2D heterostructure MoSe$_{2}$/BiClTe
functional: HSE06 with r2SCAN's spin-orbit shift
computed band gap of MoSe$_{2}$: 1.79 eV